{"compound": "CsH2P", "space_group": "Cm, No. 8", "method": "r²SCAN", "minimum optical phonon frequency ω_min at the Γ point (imaginary modes negative) [1/cm]": 64.11, "ε_∞ (isotropic average)": 3.517, "orientationally averaged refractive index in the long-wavelength limit": 1.875}
{"compound": "NbCu2AgSe4", "space_group": "P-42m, No. 111", "method": "HSE06 + SOC", "S_c (undoped, 900 K) [μV K⁻¹]": 579}
{"compound": "L21 GaCu2Sc", "method": "r²SCAN", "phonon energy at which the cumulative resistivity at 77 K reaches 50% of its total [meV]": 8.8}
{"compound": "Ra3Ga3N5", "space_group": "C2/c", "system": "(100) surface", "method": "r²SCAN", "surface IP [eV]": 1.91}
{"compound": "GaY4N3", "space_group": "P63/mmc, No. 194", "method": "r²SCAN", "theoretical density [g/cm³]": 5.64, "energy relative to competing phases [meV/atom]": 83, "cohesive energy (E_coh) [eV atom⁻¹]": 5.79, "electronic density of states at the Fermi level N(E_F) [per eV per atom]": 0.22}
{"compound": "In2CoCuSe5", "space_group": "P1, No. 1", "method": "r2SCAN+rVV10", "cell volume per atom [A^3/atom]": 23.1}
{"compound": "Fd-3m Si(100)/I41/amd TiO2(112) heterointerface", "method": "r2SCAN+rVV10 with HSE06 band edges", "ΔE_v (film relative to the substrate) [eV]": 2.55, "ΔE_c (film relative to the substrate) [eV]": 0.07, "expt.": "the interface of Si with TiO2 (amorphous): conduction band offset 0.1 eV (TiO2's edge is the higher, film); the interface of Si with TiO2 (anatase): valence band offset 1 eV (Si's edge is the higher, film, amorphous interfacial layer present, temperature-dependent leakage current)"}
{"compound": "Cs2Si2Se5", "space_group": "C2/c, No. 15", "method": "r2SCAN + SOC", "r2SCAN E_g w/ SOC [eV]": 3.03}